Computed values

In3S4 in Fd-3m by isotropic Eliashberg theory in r2SCAN -> superconducting T_c within the isotropic approximation to Eliashberg theory 12.4 K
Nb2Mn3Be in R-3m by isotropic Eliashberg theory in PBEsol -> superconducting T_c within the isotropic approximation to Eliashberg theory 4.2 K
Pd3H2 in R-3c, spin-orbit: if heavy by isotropic Eliashberg theory in r2SCAN -> superconducting T_c within the isotropic approximation to Eliashberg theory 0.5 K